First-principles data

MgGeO2(OH)2 (space group Fdd2) by HSE06+D3 → cell volume V 485.1 Å³, number of atoms in the cell 64
Ta3C2 (space group P63/mmc) by PBEsol → cell volume V 130.6 Å³, number of atoms in the cell 10
In3As2P (space group P3m1) by LDA → cell volume V (Z = 1) 158.8 Å³
Hg2TeI (space group Cmcm) by r²SCAN+D3 → cell volume V (Z = 8) 1145 Å³, volume per atom 35.79 Å³